Crystal  Space group  Case  Method  Remark  E$_{surf}$ [J m⁻²]
BiLa$_{3}$NP  P2$_{1}$/m, #11  (010) surface plane, d$_{slab}$ = 6.5 Å  optPBE-vdW  doubtful: it includes the strain energy of another functional's geometry  1.02
BiLi$_{4}$Nb$_{3}$O$_{12}$  R3, #146  (10-17) surface plane  r2SCAN  may be polar  1.17
Au$_{3}$GdO$_{6}$  C2/c, #15  (11-5) surface plane  r2SCAN  may be polar  1.24
Cu$_{5}$Rb$_{3}$Se$_{5}$  Imm2, #44  (001) surface plane  r2SCAN+rVV10  -  0.38